{"formula": "Zn2La5Te", "sg": "No. 140", "xc": "r²SCAN", "average DOS within approximately ±0.4 eV of the Fermi level [states/eV per atom]": 1.068}
{"formula": "Mn3GeN2", "sg": "No. 194", "xc": "r²SCAN", "average DOS within approximately ±0.4 eV of the Fermi level [states/eV per atom]": 0.438, "spin polarization near the Fermi level [%]": 11.10, "maximum atom-resolved spin moment [μ_B]": 3.778}
{"formula": "Cd2MgTeSe2", "sg": "No. 12", "xc": "HSE06", "average DOS within approximately ±0.4 eV of the Fermi level [states/eV per atom]": 0.055}
{"formula": "BiZr6Ti", "sg": "No. 143", "xc": "HSEsol", "average DOS within approximately ±0.4 eV of the Fermi level [states/eV per atom]": 1.076}
{"formula": "Ca4La2As3O2", "sg": "I4/mmm", "case": "neutral O interstitial, 44-atom cell", "xc": "MGGAC", "remark": "doubtful", "average DOS within approximately ±0.4 eV of the Fermi level [states/eV per atom]": 0.139}
{"formula": "Pd3Se", "sg": "No. 63", "xc": "r2SCAN-L", "average DOS within approximately ±0.4 eV of the Fermi level [states/eV per atom]": 0.574}
{"formula": "Ga3Ti4", "sg": "No. 65", "xc": "PBEsol", "average DOS within approximately ±0.4 eV of the Fermi level [states/eV per atom]": 0.534}
{"formula": "Hf3TiSe8", "sg": "R-3m", "case": "at 3 GPa", "xc": "vdW-DF2", "average DOS within approximately ±0.4 eV of the Fermi level [states/eV per atom]": 0.192}
{"formula": "VCaB4", "sg": "No. 191", "xc": "optB88-vdW", "average DOS within approximately ±0.4 eV of the Fermi level [states/eV per atom]": 0.346}
{"formula": "ZnNi2RhSc4", "sg": "No. 166", "case": "gallium on the zinc site (Ga_Zn), 1 in 4", "xc": "r2SCAN+rVV10+SOC", "average DOS within approximately ±0.4 eV of the Fermi level [states/eV per atom]": 0.607}
{"formula": "Co4MoNb", "sg": "No. 166", "case": "neutral cobalt-on-niobium antisite defect (Co_Nb), 36-atom cell", "xc": "PBEsol", "average DOS within approximately ±0.4 eV of the Fermi level [states/eV per atom]": 1.534, "spin polarization near the Fermi level [%]": -15.37, "cell spin magnetic moment [μ_B]": 12.69, "maximum atom-resolved spin moment [μ_B]": 1.112}
{"formula": "NiBa2Si3", "sg": "No. 189", "xc": "MS-PBEl", "average DOS within approximately ±0.4 eV of the Fermi level [states/eV per atom]": 0.347}
{"formula": "Hf6CNO", "sg": "P312", "xc": "rev-vdW-DF2", "average DOS within approximately ±0.4 eV of the Fermi level [states/eV per atom]": 0.693, "enthalpy of mixing ΔH_mix from the P-31m end members Hf6N2O and Hf6C2O [meV/atom]": -2.119}
{"formula": "Pb3Ca", "sg": "No. 221", "xc": "r²SCAN", "average DOS within approximately ±0.4 eV of the Fermi level [states/eV per atom]": 0.423, "highest phonon frequency at q = 0 for the cell used in the calculation [cm-1]": 151.9}
{"formula": "Zn4Cu3Ru", "sg": "No. 123", "case": "neutral missing ruthenium atom (v_Ru), 32-atom cell", "xc": "HISS", "average DOS within approximately ±0.4 eV of the Fermi level [states/eV per atom]": 0.257}
{"formula": "Ag2Ti3", "sg": "No. 139", "case": "zinc on the silver site (Zn_Ag), 1 in 18", "xc": "PBEsol", "average DOS within approximately ±0.4 eV of the Fermi level [states/eV per atom]": 1.112}
{"formula": "TaHf4Se8Te2", "sg": "No. 156", "xc": "LDA", "average DOS within approximately ±0.4 eV of the Fermi level [states/eV per atom]": 0.299}
{"formula": "Al2Mg6Ba", "sg": "No. 123", "case": "tin on the magnesium site (Sn_Mg) (12-fold site), 1 in 48", "xc": "LDA", "average DOS within approximately ±0.4 eV of the Fermi level [states/eV per atom]": 0.450}
{"formula": "ZrMo2SnSe8", "sg": "P2/m", "xc": "r2SCAN+rVV10", "average DOS within approximately ±0.4 eV of the Fermi level [states/eV per atom]": 0.405}
{"formula": "InNb12Sb3", "sg": "No. 47", "xc": "MS0", "average DOS within approximately ±0.4 eV of the Fermi level [states/eV per atom]": 0.928}
{"formula": "Au3Ge", "sg": "I4/mcm", "case": "at 9 GPa", "xc": "LDA", "average DOS within approximately ±0.4 eV of the Fermi level [states/eV per atom]": 0.368}
{"formula": "Al5GaSrBa4", "sg": "No. 187", "case": "zinc on the gallium site (Zn_Ga), 1 in 4", "xc": "vdW-DF-cx", "average DOS within approximately ±0.4 eV of the Fermi level [states/eV per atom]": 0.650}
{"formula": "La4SbP2Se", "sg": "No. 10", "case": "neutral phosphorus-on-antimony antisite defect (P_Sb), 32-atom cell", "xc": "HSE06", "average DOS within approximately ±0.4 eV of the Fermi level [states/eV per atom]": 0.257}
{"formula": "TaNbW2Co12", "sg": "Pmm2", "xc": "r²SCAN", "average DOS within approximately ±0.4 eV of the Fermi level [states/eV per atom]": 0.595, "spin polarization near the Fermi level [%]": -24.85, "maximum atom-resolved spin moment [μ_B]": 0.716}